At the r²SCAN level, CaAu in Cmcm shows a volume of 25.2 Å³/atom.
According to r²SCAN, tetragonal TiRh has a bulk modulus of 206 GPa.
According to r2SCAN+U+V (U and V by linear response), MnPdF$_{4}$ in Pmn2$_{1}$ (element: Pd) has a largest moment of an atom by r2SCAN+U+V of 4.24 μB.
According to PBEsol, VPd2 in Immm (on the lattice of TaPd2) has a calculated band gap of 0.00 eV.
At the SevenNet-l3i5 (machine-learned potential) level, TaNbN in P3m1 shows a formation energy of -0.81 eV/atom.
At the CHGNet 0.3.0 (machine-learned potential) level, NaPF$_{6}$ in Fm$\bar{3}$m ((001) biaxial strain, ε = +1.5%) shows an energy relative to the unstrained cell of 1.067 meV/atom and a mean in-plane stress, positive in tension of 0.688 GPa.
According to r²SCAN, CoFeO$_{4}$ in Cmmm has a largest atomic moment of 1.60 μB, a magnetisation of 0.67 T, a size of the spin polarisation at Fermi level of 100 % and a lead of parallel spins over the best other order of 6 meV per magnetic atom.
At the r2SCAN+rVV10 level, LiLa$_{2}$Os in Fm$\bar{3}$m shows a formation energy of -0.02 eV/atom.